DFT results

Ca2LaMg4Ge4 in Immm by r²SCAN → conventional cell volume 499.6 Å³, number of formula units Z 2
Ti2TaVO8 in Pmm2, No. 25 by PBEsol → conventional cell volume (Z = 1) 205.4 Å³, volume per atom 17.12 Å³
In3GaS2Se4 in P1 by SevenNet-0+D3(BJ) (machine-learned potential) → conventional cell volume 263.8 Å³, number of formula units Z 1
C40 titanium disilicide in P6222, No. 180 by PBEsol → conventional cell volume 124.4 Å³, number of formula units Z 3, volume per atom 13.82 Å³
Pd3In in Immm by PET-MAD-S 1.6 (machine-learned potential) → conventional cell volume (8 atoms) 128.0 Å³, volume per atom 16.00 Å³
LiYZn4Ge4 in P4mm by PBEsol → conventional cell volume (10 atoms) 181.7 Å³, volume per atom 18.17 Å³
Mo2AlC MAX phase by r²SCAN → conventional cell volume 105.7 Å³, number of atoms in the cell 8
HfWSi in P-62m, No. 189 by PBEsol → conventional cell volume (9 atoms) 145.3 Å³
Hf3W3Ge2Si in P-62m, No. 189 by r²SCAN → conventional cell volume (Z = 1) 150.9 Å³
Ti2NbV2Fe in C2/m, No. 12 by r²SCAN → conventional cell volume 180.0 Å³, number of formula units Z 2
SrCo2N2 in I4/mcm, No. 140 by r2SCAN+rVV10 → conventional cell volume (Z = 4) 294.7 Å³
Pd3Tl2Bi in P6/mmm, No. 191 by r²SCAN → conventional cell volume (Z = 1) 132.0 Å³
KAuBr2 in P63/mmc by r²SCAN → conventional cell volume 354.5 Å³, number of formula units Z 2
Ba2Rh2Sn in Immm by r²SCAN → conventional cell volume 269.8 Å³, number of atoms in the cell 10
InTi2(PO4)3 in R-3c by r2SCAN+U → conventional cell volume (hexagonal axes, Z = 6) 1428 Å³, volume per atom 13.22 Å³
Hf3ZrO2 in Imma, No. 74 by MACE-MPA-0 (machine-learned potential) → conventional cell volume 374.8 Å³, number of formula units Z 4, volume per atom 15.62 Å³
WPt4Cu3 in I4/mmm by PET-OMat-S (machine-learned potential) → conventional cell volume 229.1 Å³, number of formula units Z 2, volume per atom 14.32 Å³
LaAl3Te6 in P2 by r2SCAN+rVV10 → conventional cell volume 2672 Å³, number of formula units Z 8, volume per atom 33.40 Å³
Cd4HgS5 in I-4m2, No. 119 by TPSS → conventional cell volume 526.8 Å³, number of formula units Z 2
AgSn in Cmcm by LDA → conventional cell volume (8 atoms) 167.1 Å³
Mg8Cd23ZnSe32 in P-42m, No. 111 by HSEsol → conventional cell volume (Z = 1) 1745 Å³
Nb6BiTe in P4/nmm by r²SCAN → conventional cell volume 342.1 Å³, number of atoms in the cell 16, volume per atom 21.38 Å³
lutetium sesquisulfide in R-3c, No. 167 by r²SCAN → conventional cell volume (hexagonal axes) 710.4 Å³, number of atoms in the cell 30
Pb2Zn2S3Te in R3m by r²SCAN → conventional cell volume (hexagonal axes) 669.9 Å³, number of formula units Z 3, volume per atom 27.91 Å³